First-principles data

crystal	symmetry	system	functional	remark	result	experiment
CuAu-I ordered InGaAs2	P-4m2	start: r²SCAN	GW (G0W0 from r2SCAN)	-	theoretical Eg 0.65 eV	Ga0.5In0.5As (alloy, F-43m): band gap 0.75 eV
Ca4RhAg3	R-3m	-	DFT-PBEsol	-	frequency of the lowest Γ-point optical mode (negative values denote imaginary frequencies) 52.13 cm^-1	-
Fm-3m BaF2(111) on P63/m Si3N4(0001), fit 2	-	-	r2SCAN+rVV10	-	interface separation energy 2.41 J/m^2; shortest nearest-neighbor distance across the interface 1.70 Å; interfacial dipole shift -2.36 eV	-
Mo8Cr	I4/mmm	-	DFT (r2SCAN)	-	DOS(EF) 0.45 per eV per atom	-
PbCd2Ni6Te3O18	P6_3/m	-	hybrid DFT (HSE06)	-	theoretical Eg 3.52 eV	-
In5AlGa2PAs7	Pm	(100) plane strained biaxially by -1.5%	PET-MAD-S 1.6 (machine-learned potential)	-	volume per atom 25.4 A^3/atom	-
LaMgZn2Al	I-4m2	-	DFT (r2SCAN)	-	principal EFG component Vzz at the La site 7.26 ×10²¹ V/m²; asymmetry parameter of the electric field gradient at La 0.00; La quadrupolar coupling constant CQ (absolute value) 36.1 MHz; highest ν_NQR(La) 7.75 MHz; principal EFG component Vzz at the Mg site -0.85 ×10²¹ V/m²; asymmetry parameter of the electric field gradient at Mg 0.00	-
C24H30Cl4N4O2	P-1	-	r2SCAN+rVV10 shifted to the HSE06 gap	-	n(0) 1.77; electronic contribution to the dielectric constant 3.12; refractive index at 589 nm 1.82; long-wavelength birefringence 0.360; Δn(589 nm) 0.419; Abbe number (νd) 19	-
Ru2Ir	C2/m	-	DFT (r2SCAN)	-	⟨q_Bader⟩(Ru) 0.15 e; ⟨q_Bader⟩(Ir) -0.30 e	-
TaF5	C2/m	-	r2SCAN+rVV10	-	⟨q_Bader⟩(Ta) 3.28 e; ⟨q_Bader⟩(F) -0.66 e	-
Y4CCl6	Pbam	-	r2SCAN+rVV10	-	principal EFG component Vzz at the C site -0.15 ×10²¹ V/m²; asymmetry parameter of the electric field gradient at C 0.13	-
CoIr2Ge4	C2/m	-	DFT (r2SCAN)	-	DOS(EF) 0.46 per eV per atom	-
HfZr	Pmma	-	DFT (r2SCAN)	-	(ρλ)_max (worst transport axis) 16.9 ×10⁻¹⁶ Ω m²	-
Ba2NdAlO5	P2_1	-	DFT (r2SCAN)	-	C46 -6.9 GPa	-
Nb3CoAl3Ge2	P-62m	-	DFT (r2SCAN)	-	interband imaginary permittivity ε″ at 0.5 eV 46; interband imaginary permittivity ε″ at 0.75 eV 37; interband imaginary permittivity ε″ at 1 eV 38; interband imaginary permittivity ε″ at 1.25 eV 42; interband imaginary permittivity ε″ at 1.5 eV 40; interband imaginary permittivity ε″ at 2 eV 25	-
InGaS3	Cmc21	Tb on In's site	r2SCAN+rVV10 with HSE06 band edges	4f levels left out	E(+/0) - E_VBM 0.15 eV; donor ionization energy (+/0) 2.62 eV	-
Fe6Ni5Ir	Cmmm	-	DFT (r2SCAN)	-	Bader volume averaged over Fe sites 10.5 Å^3; Bader volume averaged over Ni sites 11.7 Å^3; Bader volume averaged over Ir sites 17.6 Å^3	-
cerium hexaboride	Pm-3m	-	AM05	-	formation energy per atom -0.49 eV/atom	formation enthalpy -81 kcal/mol (298 K)
C16H24CoN6O12	P-1	-	r2SCAN+rVV10	-	volume per atom 8.8 A^3/atom	-
ZrCoC	P-62m	neutral C interstitial, 27-atom cell	PBEsol+DMFT	-	largest screened d-shell local moment in the paramagnetic phase 0.642 μB; max. instantaneous d moment 1.530 μB	-
V3O4	P2/c	-	DFT (r2SCAN)	-	magnetization M 0.00 Bohr magnetons per atom	-
Ni15Cu4Zn	P4/mmm	-	DFT (r2SCAN)	-	formation energy per atom 0.02 eV/atom	-
Ba3RhCu	P2_1/m	-	DFT (r2SCAN)	-	real part of the dielectric function at 633 nm 0.99; imaginary part of the dielectric function at 633 nm 15	-
cubic Laves phase YIr2(100) surface	-	outermost layer half a layer of Y, subsurface 2 Ir	DFT (r2SCAN)	-	out-of-plane displacement of outer yttrium atoms (positive away from the slab centre) -0.20 Å	-
SnSi2O6	C2/c	-	DFT (r2SCAN)	-	volume per atom 12.1 A^3/atom	-
Na2Ag2UTe4	C2/m	-	r2SCAN+rVV10	-	volume per atom 28.5 A^3/atom	-
distrontium rhodate	I4_1/acd	neutral V_Rh center, Rh-rich chemical potentials	DFT (r2SCAN)	-	formation energy E_f 3.67 eV	-
Im-3m Nb(100)/I4/mmm Ca4P2O(001)	-	-	r2SCAN+rVV10	this method failed a lab check: work of separation	interface separation energy 1.36 J/m^2	-
Ca2PdIn6	P-3m1	-	DFT (r2SCAN)	-	volume per atom 24.9 A^3/atom	-
CsYTe2	P6_3/mmc	-	AK13	-	average high-frequency dielectric constant 5.109; zero-frequency electronic refractive index (directional average) 2.260	-
Mg3ZnO4	Pmmm	(100) plane strained biaxially by +1%	DFT-PBEsol	-	static dielectric constant ε0 13.5	-
R-3c AlF3(01-12) on P63mc CdS(11-20)	-	-	r2SCAN+rVV10	-	interface separation energy 0.934 J/m^2; shortest nearest-neighbor distance across the interface 2.25 Å; interfacial dipole shift 1.97 eV	-